Simulation summary

InAg₂Tb(100) surface (Fm3̄m, No. 225), outermost layer a half layer of Ag, subsurface TbIn; r2SCAN meta-GGA; work function: 4.0 eV
PuLa₂Sr₃N₆ (C2/m, No. 12); r2SCAN meta-GGA; site-resolved magnetic moment (Pu): 2.45 μB
BaSr<sub>4</sub>Co<sub>2</sub>N<sub>4</sub> (P4/ncc, tetragonal); r2SCAN meta-GGA; calculated E<sub>g</sub> (direct): 0.47 eV
KUO2(NO3)3 (C2/c); r2SCAN meta-GGA; ΔH<sub>f</sub>: -1.3 eV per atom
Sr<sub>3</sub>In<sub>4</sub> (Immm, orthorhombic); r2SCAN meta-GGA; spectral reflectance R(λ) at 450 nm: 51 %; spectral reflectance R(λ) at 550 nm: 60 %; spectral reflectance R(λ) at 633 nm: 57 %; spectral reflectance R(λ) at 650 nm: 57 %
BaCuAgSb2 (P4/nmm); r2SCAN+rVV10; ε<sub>2</sub> at 3 eV excluding the intraband (Drude) term: 16; ε<sub>2</sub> at 5 eV excluding the intraband (Drude) term: 6.9
TiCu<sub>2</sub>Zn (F-43m, cubic); r2SCAN meta-GGA; electronic DOS at the Fermi energy: 0.44 per eV per atom
Ti<sub>5</sub>Ir<sub>4</sub>Zn (P4/mmm, tetragonal); r2SCAN meta-GGA; calculated energy gap: 0.0 eV